First-principles data

## CMn₆N (space group R3̄)
r2SCAN results
plasma frequency: 2.18 eV
rms Fermi velocity: 1.71 ×10⁵ m/s
resistivity times mean free path: 19.8 ×10⁻¹⁶ Ω m²
lowest plasma frequency: 2.15 eV
highest plasma frequency: 2.24 eV
resistivity times mean free path along best axis: 19.8 ×10⁻¹⁶ Ω m²

## MgZr2 (space group Cmcm)
r2SCAN results
plasma frequency: 2.60 eV
rms Fermi velocity: 2.96 ×10⁵ m/s
resistivity times mean free path: 23.6 ×10⁻¹⁶ Ω m²
lowest plasma frequency: 1.84 eV
highest plasma frequency: 3.02 eV
resistivity times mean free path along best axis: 18.2 ×10⁻¹⁶ Ω m²

## GaYZn (space group P6̄m2)
r2SCAN results
plasma frequency: 5.27 eV
rms Fermi velocity: 6.19 ×10⁵ m/s
resistivity times mean free path: 11.8 ×10⁻¹⁶ Ω m²
lowest plasma frequency: 4.86 eV
highest plasma frequency: 6.01 eV
resistivity times mean free path along best axis: 8.11 ×10⁻¹⁶ Ω m²

## Ba₂CeFeO₆ (space group Fm3̄m)
r²SCAN+U results
plasma frequency: 2.15 eV
rms Fermi velocity: 3.47 ×10⁵ m/s
resistivity times mean free path: 37.9 ×10⁻¹⁶ Ω m²
spin polarisation of current: 100 %

## AlB₈Mg₂Ta (space group P6/mmm)
r2SCAN results
plasma frequency: 5.08 eV
rms Fermi velocity: 7.35 ×10⁵ m/s
resistivity times mean free path: 15.3 ×10⁻¹⁶ Ω m²
lowest plasma frequency: 3.12 eV
highest plasma frequency: 5.81 eV
resistivity times mean free path along best axis: 11.6 ×10⁻¹⁶ Ω m²

## HfMnRh₆ (space group P4/mmm)
r2SCAN results
plasma frequency: 4.01 eV
rms Fermi velocity: 3.16 ×10⁵ m/s
resistivity times mean free path: 10.9 ×10⁻¹⁶ Ω m²
lowest plasma frequency: 3.90 eV
highest plasma frequency: 4.20 eV
resistivity times mean free path along best axis: 9.69 ×10⁻¹⁶ Ω m²

## Ba₄In₃ (space group R3̄m)
r2SCAN results
plasma frequency: 1.51 eV
rms Fermi velocity: 2.82 ×10⁵ m/s
resistivity times mean free path: 67.0 ×10⁻¹⁶ Ω m²
lowest plasma frequency: 1.31 eV
highest plasma frequency: 1.60 eV
resistivity times mean free path along best axis: 60.3 ×10⁻¹⁶ Ω m²

## La₂PdSn (space group Amm2)
r2SCAN results
plasma frequency: 2.10 eV
rms Fermi velocity: 3.49 ×10⁵ m/s
resistivity times mean free path: 42.5 ×10⁻¹⁶ Ω m²
lowest plasma frequency: 1.28 eV
highest plasma frequency: 2.75 eV
resistivity times mean free path along best axis: 26.9 ×10⁻¹⁶ Ω m²

## SbSnTi₆ (space group Amm2)
r2SCAN results
plasma frequency: 1.74 eV
rms Fermi velocity: 1.96 ×10⁵ m/s
resistivity times mean free path: 34.3 ×10⁻¹⁶ Ω m²
lowest plasma frequency: 1.63 eV
highest plasma frequency: 1.80 eV
resistivity times mean free path along best axis: 33.4 ×10⁻¹⁶ Ω m²

## Au₄Ca₃Y (space group Im3̄m)
r2SCAN results
plasma frequency: 6.07 eV
rms Fermi velocity: 7.20 ×10⁵ m/s
resistivity times mean free path: 10.2 ×10⁻¹⁶ Ω m²

## Sc3PtZn (space group Cmcm)
r2SCAN results
plasma frequency: 2.81 eV
rms Fermi velocity: 3.02 ×10⁵ m/s
resistivity times mean free path: 20.5 ×10⁻¹⁶ Ω m²
lowest plasma frequency: 1.67 eV
highest plasma frequency: 3.32 eV
resistivity times mean free path along best axis: 15.1 ×10⁻¹⁶ Ω m²

## La2PtSi (space group Amm2)
r2SCAN results
plasma frequency: 2.56 eV
rms Fermi velocity: 3.88 ×10⁵ m/s
resistivity times mean free path: 32.7 ×10⁻¹⁶ Ω m²
lowest plasma frequency: 2.08 eV
highest plasma frequency: 3.12 eV
resistivity times mean free path along best axis: 24.5 ×10⁻¹⁶ Ω m²

## Ta5Mo4Au (space group P4/mmm)
r2SCAN results
plasma frequency: 4.48 eV
rms Fermi velocity: 3.78 ×10⁵ m/s
resistivity times mean free path: 11.1 ×10⁻¹⁶ Ω m²
lowest plasma frequency: 3.82 eV
highest plasma frequency: 4.77 eV
resistivity times mean free path along best axis: 9.42 ×10⁻¹⁶ Ω m²

## Fe₂NbTa₃ (space group P4/mmm)
r2SCAN results
plasma frequency: 4.38 eV
rms Fermi velocity: 4.10 ×10⁵ m/s
resistivity times mean free path: 11.5 ×10⁻¹⁶ Ω m²
lowest plasma frequency: 2.00 eV
highest plasma frequency: 5.17 eV
resistivity times mean free path along best axis: 8.30 ×10⁻¹⁶ Ω m²

## Tb5Ga3 (space group I4/mcm)
r2SCAN results
plasma frequency: 1.77 eV
rms Fermi velocity: 2.04 ×10⁵ m/s
resistivity times mean free path: 35.2 ×10⁻¹⁶ Ω m²
lowest plasma frequency: 1.25 eV
highest plasma frequency: 1.98 eV
resistivity times mean free path along best axis: 28.8 ×10⁻¹⁶ Ω m²

## BaLaCu2Ge2 (space group P-3m1)
r2SCAN results
plasma frequency: 3.24 eV
rms Fermi velocity: 4.93 ×10⁵ m/s
resistivity times mean free path: 25.3 ×10⁻¹⁶ Ω m²
lowest plasma frequency: 1.00 eV
highest plasma frequency: 3.90 eV
resistivity times mean free path along best axis: 17.7 ×10⁻¹⁶ Ω m²